First-principles data

## O3-NaCoO2 in R-3m
DFT-LDA results
volume of the unit cell (hexagonal axes, Z = 3): 107.5 Å³

## W2Mo2Mn in C2/m
r2SCAN meta-GGA results
volume of the unit cell (Z = 2): 154.0 Å³
volume per atom: 15.40 Å³

## PdAuIn2 in P-3m1
r2SCAN meta-GGA results
volume of the unit cell (4 atoms): 85.42 Å³

## In2AlGaAsSb3 in Amm2
LAK results
volume of the unit cell: 515.4 Å³
number of atoms in the cell: 16

## SrAg2Sn2 in I4/mmm
DFT (PBE) results
volume of the unit cell (10 atoms): 263.7 Å³

## Fe14AlSi in Cmmm
HSE06 hybrid DFT results
remark: doubtful
volume of the unit cell: 398.5 Å³
number of formula units Z: 2

## zinc blende GaSb in F-43m
DFT (PBEsol) results
volume of the unit cell: 228.3 Å³
number of formula units Z: 4

## In4BiSb3S12 in Pm
DFT (PBEsol) results
volume of the unit cell (Z = 1): 465.9 Å³

## SrCuAlGe2 in I-4m2
r2SCAN meta-GGA results
volume of the unit cell: 196.4 Å³
number of atoms in the cell: 10
volume per atom: 19.64 Å³

## TaMoMn2Fe2Al2 in R-3m
r2SCAN meta-GGA results
volume of the unit cell (hexagonal axes, Z = 3): 324.7 Å³

## Ti3C2N in P-3m1
GFN1-xTB (tight binding) results
volume of the unit cell: 57.71 Å³
number of formula units Z: 1
volume per atom: 9.618 Å³

## Mo2W3C5 in Amm2
r2SCAN+D3(BJ) results
volume of the unit cell: 205.9 Å³
number of formula units Z: 2